tetragonal ordered Cd₀.₂Zn₀.₈Se in I-4 was studied in r2SCAN, where its net spin moment equals 0.00 μ_B/atom.

monoclinic Nb5 Pb1 Se8 in C2/m was studied in r2SCAN, where its net spin moment equals 0.02 μ_B/atom.

Within r²SCAN+rVV10, triclinic As6 Gd1 In17 Se35 Te1 in P1 (remark: the magnetic order is undecided) is found to have a net spin moment of 0.12 μ_B/atom.

Within r²SCAN+rVV10, Ba2CaCu2Si2 in P-3m1 is found to have a net spin moment of 0.00 μ_B/atom.